DFT results

r²SCAN+rVV10 run on manganese trihydroxide (space group P1, triclinic) finished: conventional cell volume (14 atoms) = 103.0 Å³
DFT-r2SCAN run on Be2CaP2 (space group P-3m1, trigonal) finished: unit cell volume (Z = 1) = 80.10 Å³, volume per atom = 16.02 Å³
MACE-MPA-0 (machine-learned potential) run on cubic zinc dioxide finished: cell volume = 123.2 Å³, number of formula units Z = 4
DFT-r2SCAN run on Zr3Rh2PtAl3 (space group P-62m) finished: conventional cell volume = 156.3 Å³, number of atoms in the cell = 9
r²SCAN+SOC run on BaPdAlGa (space group R3m) finished: unit-cell volume (hexagonal axes, Z = 3) = 304.8 Å³
PET-MAD-S 1.6 (machine-learned potential) run on VGe2Sb (space group R3m) finished: unit cell volume (hexagonal axes, Z = 3) = 237.2 Å³
DFT-r2SCAN run on RuSe2 (space group Pa-3) finished: unit cell volume = 212.9 Å³, number of formula units Z = 4
PET-OMat-S (machine-learned potential) run on CaZn2Sb2 (space group P-3m1) finished: unit-cell volume (5 atoms) = 130.9 Å³
DFT-PBE run on VNbCN (space group Pmm2) finished: unit cell volume (Z = 1) = 40.97 Å³
DFT-r2SCAN run on ScPt2Sn2 (space group P63/mmc) finished: cell volume = 213.0 Å³, number of formula units Z = 2
MACE-MPA-0 (machine-learned potential) run on GaAlAg2Te4 (space group I-4, tetragonal) finished: unit cell volume (16 atoms) = 507.7 Å³, volume per atom = 31.73 Å³
DFT-r2SCAN run on NiCo2Ru2Si10 (space group R3m, rhombohedral) finished: cell volume V (hexagonal axes) = 607.3 Å³, number of formula units Z = 3
DFT-PBEsol run on Zn5In7 (space group Pmm2, orthorhombic) finished: unit cell volume (Z = 1) = 250.6 Å³, volume per atom = 20.89 Å³
GFN1-xTB (tight binding) run on Ge11Sn (space group P3m1, trigonal) finished: cell volume V = 299.5 Å³, number of atoms in the cell = 12
DFT-PBEsol run on SbS (space group P63/mmc) finished: unit cell volume = 86.95 Å³, number of atoms in the cell = 4
DFT-r2SCAN run on CdAgKSeS (space group P-1, triclinic) finished: unit cell volume = 277.5 Å³, number of formula units Z = 2, volume per atom = 27.75 Å³